Calculated properties

When MgRhTeO6 (P-31c) is calculated with DFT (r2SCAN), the energy above hull is 57 meV/atom, the cohesive energy is 4.39 eV/atom, the states at Fermi level is 0.34 per eV per atom, the unenhanced Sommerfeld coefficient is 7.11 mJ/(mol K²), the density is 5.80 g/cm³ and the formation energy with spin-orbit coupling is -1.439 eV/atom.